According to r²SCAN+U shifted to the HSE06 gap, BiNiSc2O6 (R3) has a computed offset of the absorption onset above the band gap of 0.14 eV, a threshold energy for direct absorption of 10 per micrometer of 1.24 eV, an α_dir(589 nm) of 0.20 per μm and an ideal solar conversion efficiency of a 0.5 micron thick PV cell without phonon-assisted absorption of 15.8 %.

According to r²SCAN+rVV10 shifted to the HSE06 gap, Be1 Cu2 Sn1 Te4 (I-4) has a computed offset of the absorption onset above the band gap of 0.27 eV, a threshold energy for direct absorption of 10 per micrometer of 1.56 eV, an α_dir(589 nm) of 31 per μm and an ideal solar conversion efficiency of a 0.5 micron thick PV cell without phonon-assisted absorption of 20.2 %.

At the r²SCAN shifted to the HSE06 gap level, O6 Pb1 Pu1 Rh1 (P-31c) shows a computed offset of the absorption onset above the band gap of 0.11 eV, a threshold energy for direct absorption of 10 per micrometer of 1.75 eV, an α_dir(589 nm) of 19 per μm and an ideal solar conversion efficiency of a 0.5 micron thick PV cell without phonon-assisted absorption of 26.7 %.

According to r²SCAN shifted to the HSE06 gap, FeSi4P4 (P1) has a computed offset of the absorption onset above the band gap of 0.48 eV, a threshold energy for direct absorption of 10 per micrometer of 2.67 eV, an α_dir(589 nm) of 0.055 per μm and an ideal solar conversion efficiency of a 0.5 micron thick PV cell without phonon-assisted absorption of 13.0 %.